First-principles data

Calculations on BiInTe₃ (space group R3m) with HSE yield a calculated Eg (direct) of 1.23 eV. With r²SCAN, we obtain for Sr3Nb6Si4O26 (space group P31m) a calculated Eg (direct) of 3.32 eV. Calculations on scacchite (MnCl2) (space group R-3m) with r2SCAN+U yield a calculated Eg (direct) of 4.55 eV. Calculations on Hg₃O₂I (space group P1̄) with HSE yield a calculated Eg (direct) of 1.04 eV. With HSE, we obtain for Si2O3(SO4) (space group C2) a calculated Eg (direct) of 7.51 eV, a theoretical density of 2.29 g/cc and an energy relative to competing phases of -18 meV atom⁻¹. With HSE, we obtain for NaSr₄N₂I₃ (space group R3m) a calculated Eg (direct) of 2.97 eV. With HSE, we obtain for ZnInPS (space group Pmn2₁) a calculated Eg (direct) of 1.80 eV, a theoretical density of 4.39 g/cc and an energy relative to competing phases of 55 meV atom⁻¹. With HSE, we obtain for KZn2(BO3)Cl2 (space group R32) a calculated Eg (direct) of 5.96 eV. Calculations on PdPtBr4 (space group P2/c) with HSE06+D3 yield a calculated Eg (direct) of 1.99 eV, a calculated Eg (with SOC) of 1.43 eV, a theoretical density of 6.45 g/cc and an energy relative to competing phases of 23 meV atom⁻¹. Calculations on BaSiB₂O₆ (space group P1) with HSE yield a calculated Eg (direct) of 7.70 eV. Calculations on double perovskite LiBa₂IO₆ with GGA-PBE yield a calculated Eg (direct) of 2.10 eV. With HSE, we obtain for Tm2TeS2 (space group P-3m1) (remark: 4f levels left out) a calculated Eg (direct) of 2.98 eV. Calculations on Ba₂SrSc₂O₆ (space group I4/mmm) with HSE yield a calculated Eg (direct) of 4.03 eV. Calculations on Be₂CrO₄F₂ (space group P31m) with HSE yield a calculated Eg (direct) of 3.44 eV. With HSE, we obtain for Sr₂CdI₆ (space group P3̄1m) a calculated Eg (direct) of 3.41 eV. With r2SCAN+U, we obtain for BaLaCuFeO₅ (space group P4mm) a calculated Eg (direct) of 1.05 eV. With PBE0, we obtain for BaYb₂F₆ (space group P6̄2m) a calculated Eg (direct) of 3.40 eV, a theoretical density of 7.32 g/cc and an energy relative to competing phases of 92 meV atom⁻¹. Calculations on 1T-TiS₂ with r2SCAN+rVV10 yield a calculated Eg (direct) of 0.61 eV. With HSE, we obtain for Y2CF2 (space group P-3m1) a calculated Eg (direct) of 2.14 eV. With HSE, we obtain for K3AlO3 (space group C2/m) a calculated Eg (direct) of 4.62 eV. With r²SCAN, we obtain for Be₃Te₂IBr (space group I4̄2d) a calculated Eg (direct) of 3.22 eV. With HSE, we obtain for Tl₂PbBi₂O₆ (space group P3̄) a calculated Eg (direct) of 2.47 eV. Calculations on Sn2OBrF (space group C2/m) with rev-vdW-DF2 yield a calculated Eg (direct) of 2.37 eV. With HSE, we obtain for K3OBr (space group Pm-3m) a calculated Eg (direct) of 2.15 eV.